Compound & Symmetry & Case & Theory & Remark & Formation energy ΔE$_{f}$ with the Fermi level at the center of the bandgap [eV] \\
\hline
Au2O3 & Fdd2 & interstitial O, in equilibrium with the phases into which the crystal would decompose & r²SCAN with HSE06 band edges & - & 1.73 \\
Ag$_{2}$MgSiS$_{4}$ & #82 & Mg antisite on the Si site, defect formation energy minimized over growth conditions & r²SCAN with HSE06 band edges & - & 1.66 \\
Ag$_{2}$SiO$_{3}$ & #19 & Cr incorporated on the Ag sublattice, Wyckoff 4a, (x, y, z) = (0.1, 0.13, 0.62), μ$_{i}$ fixed by the compound's decomposition products & r²SCAN with HSE06 band edges & further charges may be stable & 4.18 \\
SnF4 & I4/mmm & interstitial Li, in the growth that favours it most & r²SCAN+rVV10 with HSE06 band edges & further charges may be stable & -0.88 \\
Zn$_{2}$Ge$_{2}$As$_{3}$P & #5 & H in an interstitial position, defect formation energy minimized over growth conditions & r²SCAN with HSE06 band edges & - & 1.74 \\
ordered MoSe$_{1.5}$S$_{0.5}$ & #156 & F incorporated on the Se sublattice, 1a site, fractional coordinates 0, 0, 0.62, growth limit where the defect forms most readily & r²SCAN+rVV10 with HSE06 band edges & - & 1.30 \\
RhSnS & #14 & F incorporated on the S sublattice, defect formation energy minimized over growth conditions & r²SCAN with HSE06 band edges & further charges may be stable & 1.60 \\
monoclinic ZrO2 & P21/c & Se on O's site, site 4e at 0.43 0.17 0.66, in the growth that favours it most & r²SCAN with HSE06 band edges & further charges may be stable & 3.06 \\
α-quartz SiO2 & P3221 & Pb on Si's site, in the growth that favours it most & r²SCAN with HSE06 band edges & - & 2.92 \\
SrSbS$_{2}$F & #2 & Tb incorporated on the Sr sublattice, Wyckoff position 2i (0.23, 0.48, 0.11), at the chemical potential limit that most favours the defect & r²SCAN+rVV10 with HSE06 band edges & further charges may be stable & -0.61 \\
wollastonite-type CaGeO$_{3}$ & - & F incorporated on the O sublattice, Wyckoff position 2i (0.23, 0.64, 0.54), at the chemical potential limit that most favours the defect & r²SCAN with HSE06 band edges & - & 0.49 \\
CdZn$_{4}$Se$_{4}$S & #44 & Co incorporated on the Zn sublattice, Wyckoff 4d, x = 0, y = 0.4, z = 0.02, most favourable chemical potentials for this defect & r²SCAN with HSE06 band edges & - & 0.13 \\
ordered Cd$_{0.5}$Zn$_{0.5}$Te & #122 & Cd interstitial, defect formation energy minimized over growth conditions & r²SCAN+rVV10 with HSE06 band edges & further charges may be stable & 1.78 \\
Sn$_{2}$As$_{2}$Te$_{5}$ & #164 & vacancy on the Te sublattice, Wyckoff 2d, x = 1/3, y = 2/3, z = 0.42, chemical potentials most favourable to this defect & r²SCAN+rVV10 with HSE06 band edges & further charges may be stable & 1.18 \\
β-Si$_{3}$N$_{4}$ & #176 & Cd incorporated on the Si sublattice, defect formation energy minimized over growth conditions & r²SCAN with HSE06 band edges & - & 4.19 \\
NdEr$_{3}$S$_{6}$ & #11 & Zr incorporated on the Er sublattice, Wyckoff 2e, fractional coordinates (0.68, 0.25, 0.0), defect formation energy minimized over allowed chemical potentials & r²SCAN with HSE06 band edges & further charges may be stable & -0.57 \\